Calculated properties

HSE06 + SOC predicts that HfGeTe4 (Cmc21) has a undoped conductivity over relaxation time (300 K) of 5.5e-06 ×10¹⁸ per Ω m s, a undoped conductivity over relaxation time (600 K) of 0.0079 ×10¹⁸ per Ω m s and a undoped conductivity over relaxation time (900 K) of 0.11 ×10¹⁸ per Ω m s.
PBEsol predicts that clathrate-I Ge₁₅P₈Te₄ has a volume of 20 Å³ per atom.
r2SCAN gives Mo₃Cr₅ (Cmmm) a nearest neighbours (Cr–Cr) of 2.58 Å and a nearest neighbours (Mo–Mo) of 2.65 Å.
r2SCAN predicts that Ta₂Mn₃Ru (P6₃/mmc) has a nearest neighbours (Mn–Mn) of 2.39 Å, a nearest neighbours (Mn–Ru) of 2.51 Å and a nearest neighbours (Ta–Mn) of 2.87 Å.
r2SCAN shifted to the HSE06 gap gives NaSrCmWO₆ (F4̄3m) a refractive index at long wavelengths of 2.12, an electronic permittivity of 4.47, a refractive index at 589 nm of 2.17, a Abbe number of 26, an onset of direct absorption at 1 per μm of 4.30 eV and a theoretical onset above band gap of 0.19 eV.
r2SCAN gives Y2Cu2Zn (Immm) a width of hyperbolic range of 0.00 eV and a mean interband ε2 from 800 to 2500 nm of 47.
r2SCAN+rVV10 gives AsTe2 (Pnma) a mean interband ε2 from 800 to 2500 nm of 24.
r2SCAN+rVV10 gives CoSi(110) [P2₁3]/Ag₃PO₄(110) [P4̄3n] a shortest distance across of 1.73 Å and an interface dipole of 0.30 eV.
HSE06 predicts that LiVTe₃O₁₂ (P2) has a theoretical least direct gap of 3.19 eV, a theoretical band gap with spin-orbit coupling of 3.19 eV and a theoretical least direct gap with spin-orbit coupling of 3.19 eV.
r2SCANh predicts that Sr₈ZrTi₆TeO₂₄ (P1̄) has a theoretical band gap with spin-orbit coupling of 1.38 eV, a density of 5.28 g/cm³ and an energy above competing phases of 66 meV/atom.
r2SCAN predicts that LaNiRuSi2 (I-4m2) has a quadrupole coupling size (Ni) of 9.31 MHz, a highest NQR line (Ni) of 4.66 MHz, a field gradient Vzz (Ru) of -5.55 ×10²¹ V/m², a field gradient's asymmetry (Ru) of 0.00, a quadrupole coupling size (Ru) of 61.7 MHz and a highest NQR line (Ru) of 18.5 MHz.
r2SCAN predicts that VPd6Pt2 (Fmmm) (remark: metallic, and in good metals electrons carry most of the heat) has a bulk over shear modulus of 3.12, a longitudinal sound speed of 4.71 km/s, a transverse sound speed of 2.23 km/s, a mean sound speed of 2.51 km/s, a Debye temperature of 305 K and a minimum lattice thermal conductivity of 0.85 W/(m K).
HSE06 gives a germanium self-interstitial in Li₄GeO₄ (Cmcm) a transition level above valence band (0/-1) of 4.88 eV, a transition level below conduction band (0/-1) of 1.31 eV, a transition level above valence band (-1/-2) of 5.17 eV and a transition level below conduction band (-1/-2) of 1.02 eV.
SOGGA predicts that In₂Al₂PBi₃ (P3m1) has a bulk modulus of 46 GPa.
r2SCAN gives a self-trapped electron in CdGaAsS (R3m) (remark: no self-trapped carrier was found) a trapping energy of 0.00 eV.
r2SCAN+rVV10 gives LiSrPuCl6 (P-31c) an energy above hull of 59 meV/atom, a cohesive energy of 4.19 eV/atom, a density of 3.71 g/cm³ and a formation energy with spin-orbit coupling of -2.497 eV/atom.
r2SCAN gives Sc₄Pd₃Au (R3̄m) a resistivity times mean free path along worst axis of 10.3 ×10⁻¹⁶ Ω m².
PBEsol gives ScNb₂Ru₃ (P4/mmm) (using the YNb₂Ru₃ cell parameters) a mean distance to the nearest neighbour of 2.750 Å and a mean distance from the Sc site to its 14 nearest neighbours of 3.035 Å.
r2SCAN gives Sc₄SeS₄ (C2/m) a reflectance (450 nm) of 20 %, a reflectance (550 nm) of 11 %, a reflectance (633 nm) of 11 % and a reflectance (650 nm) of 11 %.
r2SCAN gives a neutral magnesium-site vacancy in SrMg₂Ag (Cmcm) (Mg-rich growth conditions) a unrelaxed formation energy of 1.21 eV and a change of net moment of 0.0 μB.
r2SCAN gives BaLaRh₂In₄ (Amm2) a reflectance (450 nm) of 50 %, a reflectance (550 nm) of 50 %, a reflectance (633 nm) of 50 % and a reflectance (650 nm) of 49 %.
r2SCAN predicts that LiIn₂GeSb (I2₁2₁2₁) (non-spin-polarized) has a volume of 27 Å³ per atom.
r2SCAN gives Ra₂Fe₂OSe₂F₂ (I4/mmm) a sizes of spin moments (with spin-orbit coupling, Fe) of 3.30 μB.
r2SCAN predicts that YRh2Zn2 (P4/mbm) has a colour CIELAB (L*) of 78, a colour CIELAB (a*) of 1, a colour CIELAB (b*) of 0.00 and a colour CIELAB (C*) of 1.
r2SCAN with HSE06 band edges predicts that nitrogen replacing sulfur in Ca₅SeS₄ (C2/m) (Wyckoff position 4i (0.2, 0, 0.3), at the chemical potential limit that most favours the defect) has a formation energy with Fermi level at valence band top (charge +2) of 0.79 eV, a formation energy with Fermi level at valence band top (charge +1) of 1.49 eV, a formation energy with Fermi level at valence band top (charge 0) of 1.79 eV and a formation energy with Fermi level at valence band top (charge -1) of 2.96 eV.
r2SCAN predicts that Ce₂PuSb₂N₂ (C2/m) has an electron mass (along b) of 5.4 m_e, an electron mass (at 16° from c) of 8.6 m_e and an electron mass (at 16° from the normal to the bc plane) of 27 m_e.
rSCAN predicts that Nb₃HfO₈ (Pmmm) has a theoretical band gap of 0.0 eV.
HSE06 gives Ga5O6(BO3) (Cmc21) a net magnetic moment of 0.0 μB per atom.
r2SCAN with HSE06 band edges gives Mg on Y's site in YVO4 (I41/amd) (in the growth that favours it most) a formation energy with Fermi level in mid gap of 1.50 eV.
r2SCAN gives Cu₄AgBi (F4̄3m) a reflectance (450 nm) of 55 %, a reflectance (550 nm) of 62 %, a reflectance (633 nm) of 68 % and a reflectance (650 nm) of 68 %.
PBEsol predicts that AuAgF6 (P312) (remark: without LO-TO splitting) has a highest zone-center phonon frequency of 563 cm⁻¹.
r2SCAN predicts that LiNbO3-type MgSnO₃ (at a temperature of 600 K) has a lattice thermal conductivity of 7.8 W/(m K), an isotopically pure lattice thermal conductivity of 7.9 W/(m K), a lattice thermal conductivity in 100 nm grains of 5.2 W/(m K), a lattice thermal diffusivity of 2.3 mm²/s, an isochoric heat capacity of 3.43 MJ/(m³ K) and a heat capacity weighted anharmonic linewidth percent of frequency of 2.5.